Calculations on TiNbS6 [Pm] with r2SCAN, for the best-conducting or the mean polarisation yield a ħω_p of the lowest plasmon (most conductive polarisation or polarisation average) of 8.25 eV.
Calculations on KLiIn [I-42m] with r²SCAN yield a volume of 31 Å3/atom.
With HSE, we obtain for RbInO [C2/m] a calculated band gap of 1.2 eV.
With r2SCAN+rVV10, we obtain for Lu2I2BrCl3 [C2] a volume of 44 Å3/atom.
Calculations on Cs2PdI3Br3 [P4/mmm] with r²SCAN yield a density ρ of 4.75 g/cc, a formation energy with respect to competing phases of 10 meV per atom and an energy of cohesion of 2.53 eV atom⁻¹.
Calculations on RbLi(NO3)2 [P1] with r²SCAN yield a magnetization M of 0.0 μB/atom.
With GGA-PBE, we obtain for Ta2PdB2 [P4/mbm] a calculated band gap of 0.0 eV.
Calculations on PbLaSbO6 [P6322] with DD-r2SCANH with spin-orbit coupling yield an E_g^dir − E_g (DD-r2SCANH) of 0.23 eV.
Calculations on a 2D sheet of molybdenum(IV) selenide (MoSe2) (+0.5% biaxial strain in its plane) with GGA-PBE yield a minimum optical phonon frequency ω_min at the Γ point (imaginary modes negative) of 161.6 cm^-1.
Calculations on Na6Ba10W5O28 [I-4] with HSE yield a calculated smallest direct gap of 4.04 eV, a density ρ of 6.40 g/cc and a formation energy with respect to competing phases of 39 meV per atom.
With r²SCAN, we obtain for stannic sulfide (SnS2) [P63/mmc] (temperature: 600, doping: 20) a conductivity effective mass at an electron concentration of 10²⁰ cm⁻³ and 600 K of 0.51 mₑ, an n-type Fermi surface complexity factor N_v*K* at 10²⁰ cm⁻³ and 600 K of 3.8, a best-axis power factor S²σ at optimal electron doping at 600 K for a relaxation time of 10 fs of 46.5 μW/(cm K²), a p-type conductivity mass at 600 K and a doping level of 10²⁰ cm⁻³ of 1.33 mₑ, a complexity factor N_v*K* at a hole doping level of 10²⁰ cm⁻³ and T = 600 K of 10.1 and a best-axis power factor S²σ at optimal hole doping at 600 K for a relaxation time of 10 fs of 110.1 μW/(cm K²).
Calculations on CaPtH2 [P4/mmm] with PBEsol with the coupling to phonons yield a Sommerfeld coefficient of 3.20 mJ/(mol K²).